Computed values

MoW2Te4S2 (P3m1) was studied in r2SCAN+rVV10, where its R(450 nm) equals 41 %, its R(550 nm) equals 41 %, its R(633 nm) equals 42 % and its R(650 nm) equals 42 %. Al3Zn4AgBa2 (P-4m2) was studied in r2SCAN meta-GGA, where its R(450 nm) equals 53 %, its R(550 nm) equals 57 %, its R(633 nm) equals 59 % and its R(650 nm) equals 60 %. Within r2SCAN meta-GGA, La3CuAl4 (Pmmn) is found to have a R(450 nm) of 57 %, a R(550 nm) of 59 %, a R(633 nm) of 57 % and a R(650 nm) of 58 %. Within r2SCAN meta-GGA, Mg4RhAu2 (R-3m) is found to have a R(450 nm) of 56 %, a R(550 nm) of 65 %, a R(633 nm) of 64 % and a R(650 nm) of 63 %. SrNiGeN (P4/nmm) was studied in r2SCAN meta-GGA, where its R(450 nm) equals 32 %, its R(550 nm) equals 34 %, its R(633 nm) equals 40 % and its R(650 nm) equals 40 %. Within r2SCAN meta-GGA, TaTi3Sc2N6 (C2/m) is found to have a R(450 nm) of 15 %, a R(550 nm) of 71 %, a R(633 nm) of 82 % and a R(650 nm) of 83 %. Within r2SCAN meta-GGA, GaPd9Sb2 (P4/mmm) is found to have a R(450 nm) of 65 %, a R(550 nm) of 65 %, a R(633 nm) of 64 % and a R(650 nm) of 64 %. Within r2SCAN meta-GGA, AuAgCu (C2/m) is found to have a R(450 nm) of 54 %, a R(550 nm) of 67 %, a R(633 nm) of 82 % and a R(650 nm) of 85 %. GaRhNiLaSb (P4/nmm) was studied in r2SCAN meta-GGA, where its R(450 nm) equals 44 %, its R(550 nm) equals 47 %, its R(633 nm) equals 49 % and its R(650 nm) equals 49 %. Within r2SCAN meta-GGA, ZnNiCa (Pnma) is found to have a R(450 nm) of 58 %, a R(550 nm) of 63 %, a R(633 nm) of 65 % and a R(650 nm) of 65 %. BaC6 (P63/mmc) was studied in r2SCAN meta-GGA, where its R(450 nm) equals 44 %, its R(550 nm) equals 55 %, its R(633 nm) equals 61 % and its R(650 nm) equals 61 %. Within r2SCAN meta-GGA, AlRu3Y2 (R-3m) is found to have a R(450 nm) of 56 %, a R(550 nm) of 59 %, a R(633 nm) of 60 % and a R(650 nm) of 61 %.